[r2SCAN+D3(BJ)-ATM] cadmium carbodiimide (#166), +0.5% equibiaxial strain in (0001): frequency of the lowest Γ-point optical mode (negative values denote imaginary frequencies) = 196.8 1/cm, mean high-frequency relative permittivity = 4.142, static refractive index n(0) averaged over directions = 2.035, Δn (n_e − n_o) = 0.647
[r²SCAN] Si₂CN₄ (#41), +1.2% strain applied along the [100] axis: frequency of the lowest Γ-point optical mode (negative values denote imaginary frequencies) = 100.1 1/cm
[r2SCAN+rVV10] Zr₃S₂Te₄ (#156): frequency of the lowest Γ-point optical mode (negative values denote imaginary frequencies) = 19.66 1/cm
[r²SCAN] CuIn (#191): frequency of the lowest Γ-point optical mode (negative values denote imaginary frequencies) = 60.48 1/cm
[vdW-DF-C09] La2Rh (R-3m): frequency of the lowest Γ-point optical mode (negative values denote imaginary frequencies) = 87.40 1/cm
[MACE-MPA-0 (machine-learned potential)] Ag₂Au (#139): frequency of the lowest Γ-point optical mode (negative values denote imaginary frequencies) = 70.66 1/cm
[PBEsol] In₂SnTe (#122): frequency of the lowest Γ-point optical mode (negative values denote imaginary frequencies) = 31.81 1/cm
[LDA] SrCaAuBi (#216): frequency of the lowest Γ-point optical mode (negative values denote imaginary frequencies) = 36.78 1/cm
[PBEsol] TiPd₆In (#123): frequency of the lowest Γ-point optical mode (negative values denote imaginary frequencies) = 100.2 1/cm, e-ph resistivity at 300 K (I ∥ ab) = 15.12 μΩ·cm, phonon-induced electrical resistivity in the c direction at 300 K = 24.70 μΩ·cm, EPC constant λ = 0.200, 300 K electron mean free path = 16.58 nm
[r²SCAN] CrGe₂ (#180): frequency of the lowest Γ-point optical mode (negative values denote imaginary frequencies) = 118.8 1/cm
[PBEsol] ZrGe₂C₃ (#44): frequency of the lowest Γ-point optical mode (negative values denote imaginary frequencies) = 125.6 1/cm
[r2SCAN+D3(BJ)-ATM] Sr₄Po₃S (#221): frequency of the lowest Γ-point optical mode (negative values denote imaginary frequencies) = -40.26 1/cm, mean high-frequency relative permittivity = 5.682, static refractive index n(0) averaged over directions = 2.384, Δn (n_e − n_o) = 0.000
[PBEsol] ScGaAlN3 (I4mm), +3% biaxial strain in the (110) plane: frequency of the lowest Γ-point optical mode (negative values denote imaginary frequencies) = -126.0 1/cm
[MACE-MPA-0 (machine-learned potential)] Ni₄AgSb (#12): frequency of the lowest Γ-point optical mode (negative values denote imaginary frequencies) = 51.60 1/cm
[PBEsol] Sr₃SeTe₂ (#71): frequency of the lowest Γ-point optical mode (negative values denote imaginary frequencies) = 63.07 1/cm, mean high-frequency relative permittivity = 5.979, average κ_L at 300 K = 5.384 W/mK, average κ_L at 300 K (isotopically pure) = 5.492 W/mK, static refractive index n(0) averaged over directions = 2.445
[r²SCAN] MgAgGaSe3 (Cm): frequency of the lowest Γ-point optical mode (negative values denote imaginary frequencies) = 35.34 1/cm
[PET-OMat-S (machine-learned potential)] Cu₂SnTe₃ (#44), under 6 GPa: frequency of the lowest Γ-point optical mode (negative values denote imaginary frequencies) = 32.43 1/cm
[LDA] PoGa₂Se₄ (#87): frequency of the lowest Γ-point optical mode (negative values denote imaginary frequencies) = 77.35 1/cm
[PBEsol] NbMo₄Cr (#123): frequency of the lowest Γ-point optical mode (negative values denote imaginary frequencies) = 95.66 1/cm
[HSE06] Mg₂CaBN₃ (#194): frequency of the lowest Γ-point optical mode (negative values denote imaginary frequencies) = 48.17 1/cm
[rVV10] CuSiSO₂ (#26), under 4 GPa: frequency of the lowest Γ-point optical mode (negative values denote imaginary frequencies) = 71.70 1/cm
[r²SCAN] Ba2AgSb (R3m): frequency of the lowest Γ-point optical mode (negative values denote imaginary frequencies) = 48.45 1/cm, average κ_L at 300 K = 0.498 W/mK, in-plane (⊥ c) lattice thermal conductivity at 300 K = 0.564 W/mK, κ_L along the c axis at 300 K = 0.367 W/mK, average κ_L at 300 K (isotopically pure) = 0.499 W/mK
[PBEsol] Na₂LiPSe₄ (#82): frequency of the lowest Γ-point optical mode (negative values denote imaginary frequencies) = 34.85 1/cm, mean high-frequency relative permittivity = 5.370, static refractive index n(0) averaged over directions = 2.317
[PET-OMAD-S (machine-learned potential)] Ni₂In₃ (#164), -1% equibiaxial strain in (112̄0): frequency of the lowest Γ-point optical mode (negative values denote imaginary frequencies) = 109.0 1/cm